Computed values

Task: estimate the r2SCAN+rVV10 result for rubidium sodium sulfide (RbNaS) (P4/nmm, no. 129).
Answer: pressure coefficient of the mean refractive index 5.34 10⁻³ per GPa, largest stress-optical coefficient 9 per TPa, maximum acousto-optic figure of merit M2 for longitudinal waves 2.10 10⁻¹⁵ s³/kg and maximum Brillouin figure of merit n⁷p²/(ρv) 65.9 10⁻⁹ m² s/kg

Q: What does r2SCAN+rVV10 give for BaSr3H4I4 (Pmm2, no. 25)?
A: The pressure coefficient of the mean refractive index is 43.14 10⁻³ per GPa and the largest stress-optical coefficient is 26.45 per TPa.

Q: What does r2SCAN+rVV10 give for Ba2H3I (P-3m1)?
A: The pressure coefficient of the mean refractive index is 20.15 10⁻³ per GPa, the largest stress-optical coefficient is 17.14 per TPa, the maximum acousto-optic figure of merit M2 for longitudinal waves is 19.01 10⁻¹⁵ s³/kg and the maximum Brillouin figure of merit n⁷p²/(ρv) is 370 10⁻⁹ m² s/kg.

Task: estimate the r2SCAN+rVV10 result for anatase-type ZrO2.
Answer: pressure coefficient of the mean refractive index -0.07 10⁻³ per GPa, largest stress-optical coefficient 22.1 per TPa, maximum acousto-optic figure of merit M2 for longitudinal waves 0.61 10⁻¹⁵ s³/kg and maximum Brillouin figure of merit n⁷p²/(ρv) 78.9 10⁻⁹ m² s/kg

Task: estimate the DFT-r2SCAN result for Ba2MgMoO6 (Fm-3m).
Answer: pressure coefficient of the mean refractive index 2.30 10⁻³ per GPa, largest stress-optical coefficient 1.34 per TPa, maximum acousto-optic figure of merit M2 for longitudinal waves 0.49 10⁻¹⁵ s³/kg and maximum Brillouin figure of merit n⁷p²/(ρv) 28.7 10⁻⁹ m² s/kg

Task: estimate the r2SCAN+rVV10 result for Rb2MgCl4 (I4/mmm).
Answer: pressure coefficient of the mean refractive index 14.86 10⁻³ per GPa, largest stress-optical coefficient 6.62 per TPa, maximum acousto-optic figure of merit M2 for longitudinal waves 5.80 10⁻¹⁵ s³/kg and maximum Brillouin figure of merit n⁷p²/(ρv) 140.2 10⁻⁹ m² s/kg

Q: What does r2SCAN+rVV10 give for sodium indium selenide (NaInSe2) (I-42d, no. 122)?
A: The pressure coefficient of the mean refractive index is 38.33 10⁻³ per GPa, the maximum acousto-optic figure of merit M2 for longitudinal waves is 40.01 10⁻¹⁵ s³/kg and the maximum Brillouin figure of merit n⁷p²/(ρv) is 437.2 10⁻⁹ m² s/kg.

Task: estimate the DFT-r2SCAN result for potassium platinum iodide (K2PtI4) (P4/mmm, no. 123).
Answer: pressure coefficient of the mean refractive index 75.96 10⁻³ per GPa, largest stress-optical coefficient 55.55 per TPa and maximum acousto-optic figure of merit M2 for longitudinal waves 182.4 10⁻¹⁵ s³/kg

Q: What does DFT-r2SCAN give for NaHCl2 (Pnnm, no. 58)?
A: The pressure coefficient of the mean refractive index is 21.86 10⁻³ per GPa, the largest stress-optical coefficient is 24.1 per TPa, the maximum acousto-optic figure of merit M2 for longitudinal waves is 11.77 10⁻¹⁵ s³/kg and the maximum Brillouin figure of merit n⁷p²/(ρv) is 284.1 10⁻⁹ m² s/kg.

Task: estimate the r2SCAN+rVV10 result for lithium lanthanum sulfide (LiLaS2) (R-3m, no. 166).
Answer: pressure coefficient of the mean refractive index 23.11 10⁻³ per GPa, largest stress-optical coefficient 10.53 per TPa, maximum acousto-optic figure of merit M2 for longitudinal waves 47.91 10⁻¹⁵ s³/kg and maximum Brillouin figure of merit n⁷p²/(ρv) 681 10⁻⁹ m² s/kg

Q: What does DFT-r2SCAN give for RbInSi2S6 (I4/mcm, no. 140)?
A: The pressure coefficient of the mean refractive index is 102.11 10⁻³ per GPa, the largest stress-optical coefficient is 88.94 per TPa, the maximum acousto-optic figure of merit M2 for longitudinal waves is 212.57 10⁻¹⁵ s³/kg and the maximum Brillouin figure of merit n⁷p²/(ρv) is 1478.4 10⁻⁹ m² s/kg.

Task: estimate the r2SCAN+rVV10 result for vanadium oxide (V2O5) (C2/m, no. 12).
Answer: pressure coefficient of the mean refractive index 34.66 10⁻³ per GPa, largest stress-optical coefficient 27.16 per TPa, maximum acousto-optic figure of merit M2 for longitudinal waves 88.1 10⁻¹⁵ s³/kg and maximum Brillouin figure of merit n⁷p²/(ρv) 1465.1 10⁻⁹ m² s/kg

Q: What does r2SCAN+rVV10 give for Hg3Te2Br2 (I213)?
A: The pressure coefficient of the mean refractive index is 78.39 10⁻³ per GPa, the maximum acousto-optic figure of merit M2 for longitudinal waves is 638.7 10⁻¹⁵ s³/kg and the maximum Brillouin figure of merit n⁷p²/(ρv) is 3303.3 10⁻⁹ m² s/kg.

Task: estimate the r2SCAN+rVV10 result for rubidium thallium chromium oxide (RbTl2Cr3O12) (C2/m, no. 12).
Answer: pressure coefficient of the mean refractive index 44.93 10⁻³ per GPa, largest stress-optical coefficient 27.39 per TPa, maximum acousto-optic figure of merit M2 for longitudinal waves 98.89 10⁻¹⁵ s³/kg and maximum Brillouin figure of merit n⁷p²/(ρv) 808 10⁻⁹ m² s/kg